We ran DFT-r2SCAN on SrLa4 (I4/mmm, no. 139) and found that its elastic constant (C11) is 44.5 GPa, its elastic constant (C12) is 0.9 GPa, its elastic constant (C13) is 14.9 GPa, its elastic constant (C33) is 33.9 GPa, its elastic constant (C44) is 17.3 GPa and its elastic constant (C66) is 6.6 GPa.